According to DFT-r2SCAN, ZrRh2P2 (space group P-3m1) has a calculated density of 7.57 g cm⁻³, an energy above the lowest-energy combination of other phases of 16 meV/atom, a crystal binding energy relative to isolated atoms of 5.80 eV per atom and a total density of states (TDOS) at E_F of 0.43 per eV per atom.